First-principles data

Formula; Symmetry; Case; Functional; Result
MgNa3O5Sb; C2/m; element: Na; r2SCAN meta-GGA; "binding energy Eb of the least strongly bound sodium atom 4.21 eV; extraction voltage of the most weakly bound Na atom 4.21 V; decrease in cell volume on removing the least strongly bound Na atom -4.2 Å3; ΔM_tot of the cell on removal of one Na atom 1 Bohr magnetons"
Mg3I5Cl; P31m; -; r²SCAN+rVV10; net magnetization 0.00 μB per atom